First-principles data

Q: What does r2SCAN+rVV10 give for GeSeS (P21/c)?
A: The total magnetic moment per formula unit is 0.00 μB.

Q: What does DFT-r2SCAN give for rhombohedral yttrium oxyfluoride?
A: The magnetic moment is 0.00 μB per formula unit.

Q: What does DFT-r2SCAN give for K4CdAsP (I4mm, No. 107)?
A: The total magnetic moment per formula unit is 0.00 μB.

Q: What does DFT-r2SCAN give for β-bismuth arsenate?
A: The net magnetic moment is 0.00 μB per formula unit.